MgZnF4 in Pnc2 was studied in r2SCAN, where its electron band mass equals 0.52 m_0.